* CaIrAl [Pbcm]: r²SCAN (remark: metallic, and in good metals electrons carry most of the heat) Pugh's ductility index (B/G) 2.38, longitudinal wave speed c$_{L}$ 4.31 km/s, sound velocity v$_{T}$ (shear mode) 2.24 km/s, average sound velocity 2.50 km/s, Debye temperature (Θ$_{D}$) 274 K, κ$_{L}$,min 0.66 W/(m·K)
* Mo1 Ru1 Ta1 V1 [P4mm, no. 99]: LDA near-Fermi-level density of states (DOS, window half-width ≈ 0.2 eV) 0.468 states/eV per atom, average Fermi velocity 3.792 10⁵ m/s